Within HSE06+D3, In4Ga2Te3Se3 (P3m1) is found to have a cell volume (Z = 1) of 376.5 Å³.
LaScI2Br2 (Pm) was studied in HSE06+D3(BJ), where its cell volume (Z = 1) equals 189.5 Å³.
CaMgPt6O8 (Pm-3) was studied in MACE-MPA-0 (machine-learned potential), where its unit cell volume equals 196.2 Å³ and its number of atoms in the cell equals 16.
Ir2CuGa (Fm-3m) was studied in DFT-r2SCAN, where its unit cell volume (16 atoms) equals 213.1 Å³.
Within r²SCAN+rVV10, Li2Mg2GaAlN4 (P21) is found to have a cell volume of 197.8 Å³ and a number of atoms in the cell of 20.
Within PET-OMAD-S (machine-learned potential), PbGeSTe (Pmm2) is found to have a volume of the unit cell of 106.7 Å³ and a number of formula units Z of 1.
Sr4GeP4 (P-43n) was studied in DFT-r2SCAN, where its unit cell volume (72 atoms) equals 1969 Å³ and its volume per atom equals 27.35 Å³.
Cu2SiSe3 (Imm2) was studied in DFT-HSE06, where its unit cell volume (Z = 2) equals 252.5 Å³ and its volume per atom equals 21.04 Å³.
Within DFT (LDA), Cd2SnGeO6 (R3) is found to have a conventional cell volume (hexagonal axes) of 356.9 Å³ and a number of atoms in the cell of 30.
Pt7CrN16 (R-3) was studied in DFT-r2SCAN, where its cell volume (hexagonal axes, Z = 3) equals 672.5 Å³.
Al3Sb2As (Cmcm) was studied in DFT (LDA), where its cell volume (Z = 4) equals 507.7 Å³.
Zr2VN3 (P-3m1) was studied in PET-OMat-S (machine-learned potential), where its cell volume (6 atoms) equals 66.44 Å³ and its volume per atom equals 11.07 Å³.